DFT results

[r2SCAN meta-GGA] KAc(CN2)2 (I422, No. 97): conduction-band density-of-states effective mass = 1.4 m_0, effective conduction band density of states (300 K) = 4e+19 per cm³, gap to the next-higher conduction band = 0.84 eV, mh = 1.6 m_0, mh* (DOS) = 4.7 m_0, effective density of states at the valence band edge at 300 K = 2.5e+20 per cm³
[r2SCAN meta-GGA] Na2Sb4O7 (C2/c, No. 15): conduction-band density-of-states effective mass = 1.8 m_0, effective conduction band density of states (300 K) = 5.9e+19 per cm³, gap to the next-higher conduction band = 0.00 eV, mh = 2.1 m_0, mh* (DOS) = 2.7 m_0, effective density of states at the valence band edge at 300 K = 1.1e+20 per cm³
[r2SCAN meta-GGA] magnesium chromium sulfide MgCr5S8 (I-4m2, No. 119): conduction-band density-of-states effective mass = 1.0 m_0, effective conduction band density of states (300 K) = 2.6e+19 per cm³, energy separation to the next conduction band of the same spin = 0.65 eV, exchange splitting between the conduction band minima of the two spin channels = 0.80 eV, mh = 2.3 m_0, mh* (DOS) = 3.6 m_0
[r²SCAN+U] radium manganese oxide Ra3Mn2O8 (R-3m, No. 166): conduction-band density-of-states effective mass = 8.2 m_0, effective conduction band density of states (300 K) = 5.9e+20 per cm³, energy separation to the next conduction band of the same spin = 0.25 eV, mh = 8.7 m_0, mh* (DOS) = 11 m_0, effective density of states at the valence band edge at 300 K = 9.7e+20 per cm³
[r²SCAN+rVV10] C30H30Gd2N2O16 (P-1, No. 2): conduction-band density-of-states effective mass = 9.0 m_0, effective conduction band density of states (300 K) = 6.7e+20 per cm³, energy separation to the next conduction band of the same spin = 0.06 eV, exchange splitting between the conduction band minima of the two spin channels = 0.02 eV, mh = 14 m_0, mh* (DOS) = 7.3 m_0
[r2SCAN meta-GGA] radium americium oxide RaAmO3 (R-3c, No. 167): conduction-band density-of-states effective mass = 3.1 m_0, effective conduction band density of states (300 K) = 1.4e+20 per cm³, energy separation to the next conduction band of the same spin = 0.17 eV, mh = 3.8 m_0, mh* (DOS) = 11 m_0, effective density of states at the valence band edge at 300 K = 8.6e+20 per cm³
[r2SCAN meta-GGA] calcium copper fluoride CaCuF4 (Cmc2_1, No. 36): conduction-band density-of-states effective mass = 17 m_0, effective conduction band density of states (300 K) = 1.8e+21 per cm³, energy separation to the next conduction band of the same spin = 0.00 eV, mh = 38 m_0, mh* (DOS) = 18 m_0, effective density of states at the valence band edge at 300 K = 1.8e+21 per cm³
[r2SCAN meta-GGA] americium zirconium fluoride AmZrF6 (Cmme, No. 67): conduction-band density-of-states effective mass = 13 m_0, effective conduction band density of states (300 K) = 1.1e+21 per cm³, energy separation to the next conduction band of the same spin = 0.00 eV, exchange splitting between the conduction band minima of the two spin channels = 0.02 eV, mh* (DOS) = 31 m_0, effective density of states at the valence band edge at 300 K = 4.4e+21 per cm³